Computed values

Within HSE06, IrGe (Pnma, #62) is found to have a cell volume (Z = 4) of 122.6 Å³. Within GGA-PBE, Pd₂GeSi (Pmc2₁, #26) is found to have a unit cell volume of 126.6 Å³ and a number of formula units Z of 2. HfTiTl4Al6 (Pmm2) was studied in GGA-PBEsol, where its unit cell volume equals 241.9 Å³ and its number of formula units Z equals 1. Co₆NiTa₂Si₂ (P3m1, #156) was studied in SevenNet-l3i5 (machine-learned potential), where its cell volume (11 atoms) equals 136.8 Å³.